LaCr2B6 (Immm) by DFT-PBE -> unit cell volume (Z = 2) 172.6 Å³